{"compound": "Mg2TaN3", "space_group": "Cmc21", "method": "r2SCAN+SOC", "remark": "doubtful: it includes the strain energy of another functional's geometry", "energy per atom referenced to the C2/c structure [meV/atom]": 51.26}